First-principles data

Q: What does r2SCAN meta-GGA give for Ba1 H3 N3 Na1 O6 P3 (C2/m, monoclinic)?
A: The m*_DOS (electrons) is 0.51 m0, the conduction-band effective DOS at 300 K is 9.1e+18 per cm³, the gap to the next-higher conduction band is 0.90 eV, the hole effective mass m_h* is 3.2 m0, the effective hole mass for density of states calculations is 4.8 m0 and the valence-band effective DOS at 300 K is 2.7e+20 per cm³.

Q: What does r2SCAN meta-GGA give for K2Ca3F8 (potassium calcium fluoride) (C2/m, monoclinic)?
A: The m*_DOS (electrons) is 0.65 m0, the conduction-band effective DOS at 300 K is 1.3e+19 per cm³, the gap to the next-higher conduction band is 2.24 eV, the hole effective mass m_h* is 25 m0, the effective hole mass for density of states calculations is 25 m0 and the valence-band effective DOS at 300 K is 3.2e+21 per cm³.

Task: estimate the r2SCAN+U result for Rb3Li2VF9 (rubidium lithium vanadium fluoride) (C2/m, monoclinic).
Answer: m*_DOS (electrons) 18 m0, conduction-band effective DOS at 300 K 1.9e+21 per cm³, ΔE to next CB (same spin) 0.00 eV, exchange splitting between the conduction band minima of the two spin channels 0.72 eV, effective hole mass for density of states calculations 14 m0 and valence-band effective DOS at 300 K 1.3e+21 per cm³

Task: estimate the r2SCAN meta-GGA result for Tb3Cu3Sb4 (I-43d).
Answer: m*_DOS (electrons) 0.40 m0, conduction-band effective DOS at 300 K 6.4e+18 per cm³, gap to the next-higher conduction band 0.00 eV, hole effective mass m_h* 0.89 m0, effective hole mass for density of states calculations 4.0 m0 and valence-band effective DOS at 300 K 2e+20 per cm³

Q: What does r2SCAN+U+rVV10 give for TlNiVBr6 (thallium nickel vanadium bromide) (C2, monoclinic)?
A: The m*_DOS (electrons) is 8.1 m0, the conduction-band effective DOS at 300 K is 5.8e+20 per cm³, the ΔE to next CB (same spin) is 1.08 eV, the hole effective mass m_h* is 2.9 m0, the effective hole mass for density of states calculations is 4.7 m0 and the valence-band effective DOS at 300 K is 2.6e+20 per cm³.

Q: What does r2SCAN+rVV10 give for At1 Br5 Na6 (C2/m, monoclinic)?
A: The m*_DOS (electrons) is 0.30 m0, the conduction-band effective DOS at 300 K is 4.2e+18 per cm³, the gap to the next-higher conduction band is 1.73 eV, the hole effective mass m_h* is 2.1 m0, the effective hole mass for density of states calculations is 4.7 m0 and the valence-band effective DOS at 300 K is 2.6e+20 per cm³.

Q: What does r2SCAN meta-GGA give for Ga1 S9 Sb1 Sm4 (Aea2, orthorhombic)?
A: The m*_DOS (electrons) is 2.9 m0, the conduction-band effective DOS at 300 K is 1.3e+20 per cm³, the gap to the next-higher conduction band is 0.00 eV, the hole effective mass m_h* is 3.8 m0, the effective hole mass for density of states calculations is 5.6 m0 and the valence-band effective DOS at 300 K is 3.4e+20 per cm³.

Q: What does r2SCAN meta-GGA give for magnesium hydroxyphosphate (Mg2(PO4)(OH)) (Pnma, orthorhombic)?
A: The m*_DOS (electrons) is 0.48 m0, the conduction-band effective DOS at 300 K is 8.4e+18 per cm³, the gap to the next-higher conduction band is 2.00 eV, the hole effective mass m_h* is 11 m0, the effective hole mass for density of states calculations is 15 m0 and the valence-band effective DOS at 300 K is 1.4e+21 per cm³.

Task: estimate the r2SCAN+U+rVV10 result for Cs2Cu2MnCl6 (cesium copper manganese chloride) (C2/m, monoclinic).
Answer: m*_DOS (electrons) 0.38 m0, conduction-band effective DOS at 300 K 5.8e+18 per cm³, ΔE to next CB (same spin) 0.91 eV, hole effective mass m_h* 3.3 m0, effective hole mass for density of states calculations 4.7 m0 and valence-band effective DOS at 300 K 2.5e+20 per cm³

Q: What does r2SCAN meta-GGA give for LiCdPdF6 (P42nm)?
A: The m*_DOS (electrons) is 2.0 m0, the conduction-band effective DOS at 300 K is 7e+19 per cm³, the ΔE to next CB (same spin) is 0.00 eV, the exchange splitting between the conduction band minima of the two spin channels is 0.55 eV, the effective hole mass for density of states calculations is 27 m0 and the valence-band effective DOS at 300 K is 3.6e+21 per cm³.

Task: estimate the r2SCAN+rVV10 result for C14H20Co3N22O10 (P-1).
Answer: m*_DOS (electrons) 9.6 m0, conduction-band effective DOS at 300 K 7.5e+20 per cm³, ΔE to next CB (same spin) 0.02 eV, exchange splitting between the conduction band minima of the two spin channels 0.93 eV, effective hole mass for density of states calculations 11 m0 and valence-band effective DOS at 300 K 9.6e+20 per cm³

Task: estimate the r2SCAN meta-GGA result for Zn(H2PO2)2·H2O (P2_1/c, monoclinic).
Answer: m*_DOS (electrons) 1.8 m0, conduction-band effective DOS at 300 K 6e+19 per cm³, gap to the next-higher conduction band 0.25 eV, hole effective mass m_h* 2.9 m0, effective hole mass for density of states calculations 4.7 m0 and valence-band effective DOS at 300 K 2.5e+20 per cm³

Task: estimate the r2SCAN+rVV10 result for As1 Ga3 Se3 (Cm, monoclinic).
Answer: m*_DOS (electrons) 0.13 m0, conduction-band effective DOS at 300 K 1.2e+18 per cm³, gap to the next-higher conduction band 0.57 eV, hole effective mass m_h* 0.77 m0, effective hole mass for density of states calculations 2.3 m0 and valence-band effective DOS at 300 K 8.8e+19 per cm³

Task: estimate the r2SCAN+rVV10 result for Cl6 Pd1 Se2 (C2/c, monoclinic).
Answer: m*_DOS (electrons) 3.6 m0, conduction-band effective DOS at 300 K 1.7e+20 per cm³, gap to the next-higher conduction band 0.00 eV, hole effective mass m_h* 7.1 m0, effective hole mass for density of states calculations 10 m0 and valence-band effective DOS at 300 K 8.2e+20 per cm³

Q: What does r2SCAN meta-GGA give for C1 Cs1 O1 (I4/mmm, tetragonal)?
A: The m*_DOS (electrons) is 0.62 m0, the conduction-band effective DOS at 300 K is 1.2e+19 per cm³, the gap to the next-higher conduction band is 0.31 eV, the hole effective mass m_h* is 4.6 m0, the effective hole mass for density of states calculations is 14 m0 and the valence-band effective DOS at 300 K is 1.3e+21 per cm³.

Task: estimate the r2SCAN+U result for CrPaO4 (chromium protactinium oxide) (Pbcn, orthorhombic).
Answer: m*_DOS (electrons) 32 m0, conduction-band effective DOS at 300 K 4.6e+21 per cm³, ΔE to next CB (same spin) 0.00 eV, hole effective mass m_h* 8.8 m0, effective hole mass for density of states calculations 12 m0 and valence-band effective DOS at 300 K 1.1e+21 per cm³

Q: What does r2SCAN meta-GGA give for akimotoite (magnesium metasilicate) (R-3, rhombohedral)?
A: The m*_DOS (electrons) is 0.41 m0, the conduction-band effective DOS at 300 K is 6.5e+18 per cm³, the gap to the next-higher conduction band is 3.42 eV, the hole effective mass m_h* is 4.1 m0, the effective hole mass for density of states calculations is 12 m0 and the valence-band effective DOS at 300 K is 1.1e+21 per cm³.

Q: What does r2SCAN+rVV10 give for Ra2Ca2Bi2S (radium calcium bismuth sulfide) (I4/mmm, tetragonal)?
A: The m*_DOS (electrons) is 0.33 m0, the conduction-band effective DOS at 300 K is 4.8e+18 per cm³, the gap to the next-higher conduction band is 0.56 eV, the hole effective mass m_h* is 0.33 m0, the effective hole mass for density of states calculations is 0.81 m0 and the valence-band effective DOS at 300 K is 1.8e+19 per cm³.

Task: estimate the r2SCAN meta-GGA result for Cs3CaZn2F9 (cesium calcium zinc fluoride) (P-3m1, trigonal).
Answer: m*_DOS (electrons) 0.52 m0, conduction-band effective DOS at 300 K 9.5e+18 per cm³, gap to the next-higher conduction band 2.49 eV, hole effective mass m_h* 4.3 m0, effective hole mass for density of states calculations 15 m0 and valence-band effective DOS at 300 K 1.4e+21 per cm³

Q: What does r2SCAN meta-GGA give for zirconium selenite (Zr(SeO3)2) (P2_1/c, monoclinic)?
A: The m*_DOS (electrons) is 1.7 m0, the conduction-band effective DOS at 300 K is 5.4e+19 per cm³, the gap to the next-higher conduction band is 0.00 eV, the hole effective mass m_h* is 2.6 m0, the effective hole mass for density of states calculations is 3.9 m0 and the valence-band effective DOS at 300 K is 1.9e+20 per cm³.

Q: What does r2SCAN+rVV10 give for Br4 Ge1 Tl2 (C2/m, monoclinic)?
A: The m*_DOS (electrons) is 0.32 m0, the conduction-band effective DOS at 300 K is 4.5e+18 per cm³, the gap to the next-higher conduction band is 1.04 eV, the hole effective mass m_h* is 0.51 m0, the effective hole mass for density of states calculations is 0.75 m0 and the valence-band effective DOS at 300 K is 1.6e+19 per cm³.

Task: estimate the r2SCAN meta-GGA result for NdP5 (neodymium phosphide) (P2_1/m, monoclinic).
Answer: m*_DOS (electrons) 0.60 m0, conduction-band effective DOS at 300 K 1.2e+19 per cm³, gap to the next-higher conduction band 0.71 eV, hole effective mass m_h* 0.71 m0, effective hole mass for density of states calculations 0.82 m0 and valence-band effective DOS at 300 K 1.9e+19 per cm³

Q: What does r2SCAN meta-GGA give for Ba2PdHfO6 (barium palladium hafnium oxide) (Fm-3m, cubic)?
A: The m*_DOS (electrons) is 4.4 m0, the conduction-band effective DOS at 300 K is 2.3e+20 per cm³, the gap to the next-higher conduction band is 0.00 eV, the hole effective mass m_h* is 3.8 m0, the effective hole mass for density of states calculations is 14 m0 and the valence-band effective DOS at 300 K is 1.2e+21 per cm³.

Task: estimate the r2SCAN meta-GGA result for Rb4YAc3O8 (rubidium yttrium actinium oxide) (R-3m, rhombohedral).
Answer: m*_DOS (electrons) 0.43 m0, conduction-band effective DOS at 300 K 7e+18 per cm³, gap to the next-higher conduction band 0.09 eV, hole effective mass m_h* 1.5 m0, effective hole mass for density of states calculations 2.5 m0 and valence-band effective DOS at 300 K 9.7e+19 per cm³